DFT results

Within HSE06 hybrid DFT, BiMg2GaO6 (R3) is found to have a calculated bandgap of 2.7 eV.